Simulation summary

ordered ZnS₀.₅Se₀.₅ (space group P4̄m2, #115) was studied in vdW-DF2, where its conventional cell volume (4 atoms) equals 92.73 Å³. Within r²SCAN, KLiMoO₄ (space group I4̄, #82) is found to have a conventional cell volume (14 atoms) of 263.7 Å³. Within rigid-ion Morse (force field), MgZr₂O₅ (space group Cmcm, #63) is found to have a conventional cell volume of 442.0 Å³ and a number of atoms in the cell of 32. C₁₃H₁₆O₄S (space group P2₁, #4) was studied in r²SCAN+rVV10, where its conventional cell volume (Z = 2) equals 618.8 Å³ and its volume per atom equals 9.100 Å³. Within AM05, calcite-type ScBO₃ (space group R3̄c, #167) is found to have a conventional cell volume (hexagonal axes) of 298.2 Å³ and a number of formula units Z of 6. Within r²SCAN, EuIr₂Ge₂ (space group I4/mmm, #139) is found to have a conventional cell volume (Z = 2) of 183.5 Å³ and a volume per atom of 18.35 Å³. Within GGA-PBEsol, PbSi₃C₂Ge₂ (space group P3m1, #156) is found to have a conventional cell volume (8 atoms) of 140.8 Å³. Within vdW-DF3-opt1, KRbLaBiSe₄ (space group P2/m, #10) is found to have a conventional cell volume of 251.6 Å³ and a number of formula units Z of 1. Within r²SCAN+rVV10, Te₇O₆F₃₀ (space group P1̄, #2) is found to have a conventional cell volume (Z = 1) of 564.2 Å³. ordered Cs₀.₅Rb₀.₅KSe (space group P4mm, #99) was studied in PET-MAD-S 1.6 (machine-learned potential), where its conventional cell volume (6 atoms) equals 231.4 Å³. ScRuNiIn (space group F-43m) was studied in optPBE-vdW, where its conventional cell volume equals 260.1 Å³ and its number of atoms in the cell equals 16. Within r²SCAN, YInSe2 (space group R-3m) is found to have a conventional cell volume (hexagonal axes) of 343.2 Å³ and a number of atoms in the cell of 12. Within HSE, Fe₄Pt₄Ni (space group I4/mmm, #139) is found to have a conventional cell volume of 250.9 Å³ and a number of formula units Z of 2. Within GGA-PBEsol, K2TaNbO6 (space group C2) is found to have a conventional cell volume of 313.4 Å³ and a number of formula units Z of 2. Within r²SCAN+rVV10, MoRu2 (space group C2/c) is found to have a conventional cell volume of 168.9 Å³ and a number of formula units Z of 4. Within r²SCAN+D4, HgZn₄S₅ (space group I4̄m2, #119) is found to have a conventional cell volume of 409.9 Å³ and a number of formula units Z of 2.